Within SevenNet-0 (machine-learned potential), MoNbHf [Imma, no. 74] is found to have a minimum optical phonon frequency ω_min at the Γ point (imaginary modes negative) of 22.58 1/cm.

Au4GeBi2 [P21/m, no. 11] was studied in r²SCAN, where its ρλ figure of merit along the worst transport axis equals 24.9 ×10⁻¹⁶ Ω m².

Ga6Y2As7N [Amm2, no. 38] was studied in r²SCAN, where its formation enthalpy equals -0.49 eV/atom.

The (10-1) surface of Ba5CaTe6 [C2/m] (ending in Te over Ba5CaTe4) was studied in r2SCAN+rVV10, where its γ_surf equals 0.38 J m⁻².

Al2Ga2Lu [I4/mmm, no. 139] was studied in r²SCAN, where its formation enthalpy equals -0.34 eV/atom.

Within HSE06 + SOC, electron carriers in cubic silver oxide [Pn-3m, no. 224] is found to have a thermopower S with 1e+18 carriers/cm³ at 600 K of -500 μV K⁻¹, a thermopower S with 1e+19 carriers/cm³ at 600 K of -304 μV K⁻¹ and a thermopower S with 1e+20 carriers/cm³ at 600 K of -129 μV K⁻¹.

Within HSE, Mo2ZnO4 [Fd-3m, no. 227] is found to have an ε_∞ of 5.52, a refractive index (RI) of 2.35, a birefringence of 0.000, an optical reflectivity at photon energies below E_g of 0.162 and an electronic polarizability of 12.1 Å³ per formula unit.

SrSn5 [P6/mmm] was studied in optB86b-vdW, where its volume per atom equals 28.4 Å³/atom.

Within r2SCAN+rVV10, uranium trisilicide (USi3) [Pm-3m, no. 221] ((001) in-plane biaxial strain of +1%) is found to have a near-Fermi-level density of states (DOS, window half-width ≈ 0.2 eV) of 0.685 states/eV per atom, a Fermi-surface average of v_F of 4.569 10⁵ m/s, an energy relative to the unstrained structure of 2.670 meV per atom and an average in-plane stress (tensile positive) of 2.654 GPa.

ordered Mg0.25Cd0.25Zn0.5Te0.75Se0.25 [Cm, no. 8] was studied in GGA-PBEsol, where its highest zone-center phonon frequency of the computed cell equals 281.7 1/cm and its excess enthalpy over a mechanical mixture of I-42m MgCdZn2Te4 and I-42m MgCdZn2Se4 equals 8.337 meV per atom.

Ga4ZnAu3Ba2 [P-4m2, no. 115] was studied in r²SCAN, where its N(E_F) including spin-orbit coupling equals 0.53 per eV per atom.

Within r²SCAN, Hf4ZnN3 [P63/mmc, no. 194] is found to have a plasma energy ħω_p of 3.29 eV, a root-mean-square Fermi velocity of 4.02 ×10⁵ m/s, a ρ_0λ product of 19.2 ×10⁻¹⁶ Ω m², a minimum plasma frequency of 3.10 eV, a max. plasma freq. of 3.39 eV and a best-axis ρλ of 18.0 ×10⁻¹⁶ Ω m².